Simulation summary

Formula & Space group & Theory & Remark & Result \\
\hline
Nb$_2$Zr$_4$N$_3$ & C2/m, No. 12 & MACE-MPA-0 (machine-learned potential) & - & unit cell volume (Z = 2) 273.4 Å³; volume per atom 15.19 Å³ \\
ZnSbTe & Pmn2$_1$, No. 31 & HSE06 & - & unit cell volume 159.4 Å³; number of formula units Z 2 \\
Mg2Be2ZnTe5 & R3m & r²SCAN & - & unit cell volume (hexagonal axes) 689.6 Å³; number of atoms in the cell 30 \\
Cu$_2$Ni$_4$Co & C2/m, No. 12 & HSE06 & doubtful: the cell isn't fully relaxed & unit cell volume (Z = 2) 163.2 Å³; volume per atom 11.66 Å³ \\
PdS$_2$Br$_6$ & P$\bar{1}$, No. 2 & optB88-vdW & - & unit cell volume (Z = 1) 243.8 Å³; volume per atom 27.09 Å³ \\
CuKCs$_4$O$_2$Te & P4/mmm, No. 123 & PBEsol & - & unit cell volume (9 atoms) 313.9 Å³ \\
Fe$_2$MnW & F$\bar{4}$3m, No. 216 & PBE & - & unit cell volume 199.5 Å³; number of formula units Z 4; volume per atom 12.47 Å³ \\
iron ditelluride & P$\bar{3}$m1, No. 164 & rev-vdW-DF2 & - & unit cell volume (Z = 1) 68.43 Å³; volume per atom 22.81 Å³ \\
RbAg2I3 & Cmcm & PET-OMAD-S (machine-learned potential) & - & unit cell volume (Z = 4) 895.9 Å³ \\
ReHf$_2$B$_2$ & P4/mbm, No. 127 & PBEsol & - & unit cell volume 127.4 Å³; number of atoms in the cell 10 \\
V$_3$B$_2$ & P4/mbm, No. 127 & r²SCAN & - & unit cell volume (Z = 2) 97.70 Å³; volume per atom 9.770 Å³ \\
magnesium orthovanadate & R$\bar{3}$m, No. 166 & r²SCAN & - & unit cell volume (hexagonal axes, Z = 3) 435.2 Å³ \\